ordered Cd₀.₂₅Zn₀.₇₅S (#215) / derived from HSE06, and from the study of doping limits (r2SCAN+rVV10, against HSE06's band edges) / energy span from the hole-doping limit to the electron-doping limit 3.18 eV